Calculated properties

With r2SCAN-L, we obtain for monoclinic ZrCl4 in P2/c, No. 13 a cell volume V (10 atoms) of 285.7 Å³.